[HSE06] TlCaZrF₇ (Cmcm): computed bandgap = 6.71 eV